DFT results

Formula  Symmetry  Case  Theory  Remark  Result
Be₇SiN₆  Cm  -  r2SCAN meta-GGA  without LO-TO splitting  highest Γ-point phonon frequency 1117 cm^-1
CsBiO₂  C2/c  -  r2SCAN, with polar phonons by Feynman's polaron  -  Fröhlich polaron mass for electrons 2.045 m₀
LiFeO₂ (lithium iron(III) oxide)  Pnnm  -  r2SCAN+U  -  max. AM spin splitting 0.62 eV; mean altermagnetic band splitting 0.135 eV; altermagnetic (AM) stabilisation energy ΔE = min(E_non-AM) − min(EAM) 84.5 meV per magnetic atom
Sc₃GeO  Pm3̄m  -  DFT (PBE)  -  net magnetic moment μ 0.00 μB/atom
RbAu₅  P6/mmm  -  r2SCAN meta-GGA  -  ρ 13.49 g cm⁻³; decomposition energy ΔEd (compound minus competing phases) -43 meV per atom; E_coh per atom 3.19 eV atom⁻¹; DOS at the Fermi level 0.22 per eV per atom
CaHgO₂  R3̄m  -  r2SCAN+rVV10  -  ρ 6.68 g cm⁻³; E_coh per atom 4.12 eV atom⁻¹
GaAlP2  P3m1  -  DFT (PBE)  -  cell volume per atom 20.9 Å³/atom
La2Ni17  R-3m  double counting: fixed, kelvin: 600  PBEsol+DMFT at 600 K with a fixed double counting, paramagnetic  -  Eg (DMFT, paramagnetic) 0.0 eV; correlation-induced mass enhancement calculated with DMFT 1.9; DMFT-calculated electronic heat capacity coefficient per f.u. 193.1 mJ/(mol K²); maximum persistent local moment μ_loc (one Cartesian component, paramagnetic DMFT) 0.3 Bohr magnetons; largest DMFT instantaneous local moment m_inst along the spin quantisation axis 1.03 Bohr magnetons